Compound, Space group, Case, Theory, Remark, Result
SmBr3, Cmcm, 600 K, r2SCAN+rVV10, -, κph 1.0 W/(m K); isotopically pure κph 1.0 W/(m K); lattice thermal conductivity of a polycrystal with 100 nm grains 0.90 W/(m K); lattice thermal diffusivity 0.74 mm²/s; CV per unit volume 1.41 MJ/(m³ K); heat-capacity-weighted anharmonic phonon linewidth as a percentage of frequency 5.3
alpha-Bi2O3, -, 300 K, r2SCAN, -, phonon thermal conductivity along the a axis 2.1 W/(m K); phonon thermal conductivity along b 1.4 W/(m K); lattice thermal conductivity along the c axis 1.9 W/(m K)
LaYO3, Ibca, 300 K, r2SCAN, -, phonon thermal conductivity along the a axis 5.5 W/(m K); phonon thermal conductivity along b 5.7 W/(m K); lattice thermal conductivity along the c axis 6.3 W/(m K)
Li3LaBi2, P-3m1, 300 K, r2SCAN, -, phonon thermal conductivity along the a axis 3.9 W/(m K); phonon thermal conductivity along b 3.9 W/(m K); lattice thermal conductivity along the c axis 3.1 W/(m K)
Ba3SrSi2, Pmc21, 300 K, r2SCAN, -, κph 0.89 W/(m K); isotopically pure κph 0.89 W/(m K); lattice thermal conductivity of a polycrystal with 100 nm grains 0.70 W/(m K); lattice thermal diffusivity 0.83 mm²/s; CV per unit volume 1.07 MJ/(m³ K); heat-capacity-weighted anharmonic phonon linewidth as a percentage of frequency 3.1
MnRuSe2, P-4m2, 300 K, r2SCAN+rVV10, "metallic, and in good metals electrons carry most of the heat; the lattice part leaves out scattering by electrons, so may be too high", κph 9.4 W/(m K); isotopically pure κph 9.6 W/(m K); lattice thermal conductivity of a polycrystal with 100 nm grains 5.5 W/(m K); lattice thermal diffusivity 5.0 mm²/s; CV per unit volume 1.90 MJ/(m³ K); heat-capacity-weighted anharmonic phonon linewidth as a percentage of frequency 1.1
BaVN2, Cmce, 300 K, r2SCAN, -, κph 3.5 W/(m K); isotopically pure κph 3.5 W/(m K); lattice thermal conductivity of a polycrystal with 100 nm grains 2.8 W/(m K); lattice thermal diffusivity 1.8 mm²/s; CV per unit volume 1.95 MJ/(m³ K); heat-capacity-weighted anharmonic phonon linewidth as a percentage of frequency 2.0
B13C2, R-3m, 600 K, r2SCAN, "metallic, and in good metals electrons carry most of the heat; by r2SCAN, their part is 16 W/(m K) at 300 K; the lattice part leaves out scattering by electrons, so may be too high", phonon thermal conductivity along the a axis 40 W/(m K); phonon thermal conductivity along b 40 W/(m K); lattice thermal conductivity along the c axis 36 W/(m K)
ZrMo2O8, C2/c, 300 K, r2SCAN, -, phonon thermal conductivity along the a axis 2.4 W/(m K); phonon thermal conductivity along b 1.9 W/(m K); lattice thermal conductivity along the c axis 2.4 W/(m K)
RbGdSe2, R-3m, 300 K, r2SCAN+rVV10, -, κph 3.4 W/(m K); isotopically pure κph 3.5 W/(m K); lattice thermal conductivity of a polycrystal with 100 nm grains 2.7 W/(m K); lattice thermal diffusivity 2.6 mm²/s; CV per unit volume 1.31 MJ/(m³ K); heat-capacity-weighted anharmonic phonon linewidth as a percentage of frequency 1.1
Mo2SeS3, P3m1, 600 K, r2SCAN+rVV10, -, phonon thermal conductivity along the a axis 40 W/(m K); phonon thermal conductivity along b 40 W/(m K); lattice thermal conductivity along the c axis 0.88 W/(m K)
Rb2Ni3S4, Fmmm, at 600 K, r2SCAN, -, phonon thermal conductivity along the a axis 2.1 W/(m K); phonon thermal conductivity along b 1.9 W/(m K); lattice thermal conductivity along the c axis 0.31 W/(m K)
MgSn2O5, Cmcm, 300 K, r2SCAN, -, phonon thermal conductivity along the a axis 11 W/(m K); phonon thermal conductivity along b 10 W/(m K); lattice thermal conductivity along the c axis 12 W/(m K)
CaSn2Te3, Immm, 300 K, r2SCAN+rVV10, -, κph 1.6 W/(m K); isotopically pure κph 1.6 W/(m K); lattice thermal conductivity of a polycrystal with 100 nm grains 1.4 W/(m K); lattice thermal diffusivity 1.2 mm²/s; CV per unit volume 1.27 MJ/(m³ K); heat-capacity-weighted anharmonic phonon linewidth as a percentage of frequency 4.4
Ho2SiO4S, Pbcm, at 300 K, r2SCAN, -, phonon thermal conductivity along the a axis 2.9 W/(m K); phonon thermal conductivity along b 5.0 W/(m K); lattice thermal conductivity along the c axis 2.6 W/(m K)
Rb2MnS2, Ibam, 300 K, r2SCAN+rVV10, -, κph 1.4 W/(m K); isotopically pure κph 1.5 W/(m K); lattice thermal conductivity of a polycrystal with 100 nm grains 1.1 W/(m K); lattice thermal diffusivity 1.1 mm²/s; CV per unit volume 1.37 MJ/(m³ K); heat-capacity-weighted anharmonic phonon linewidth as a percentage of frequency 3.3
RhF3, R-3c, at 300 K, r2SCAN, -, phonon thermal conductivity along the a axis 22 W/(m K); phonon thermal conductivity along b 22 W/(m K); lattice thermal conductivity along the c axis 35 W/(m K)
Cs2NaScP2, Ibam, 300 K, r2SCAN+rVV10, -, κph 1.7 W/(m K); isotopically pure κph 1.7 W/(m K); lattice thermal conductivity of a polycrystal with 100 nm grains 1.4 W/(m K); lattice thermal diffusivity 1.4 mm²/s; CV per unit volume 1.27 MJ/(m³ K); heat-capacity-weighted anharmonic phonon linewidth as a percentage of frequency 2.0
Gd3WO6(BO3), P63, 300 K, r2SCAN, -, κph 2.7 W/(m K); isotopically pure κph 2.7 W/(m K); lattice thermal conductivity of a polycrystal with 100 nm grains 2.0 W/(m K); lattice thermal diffusivity 1.1 mm²/s; CV per unit volume 2.47 MJ/(m³ K); heat-capacity-weighted anharmonic phonon linewidth as a percentage of frequency 2.6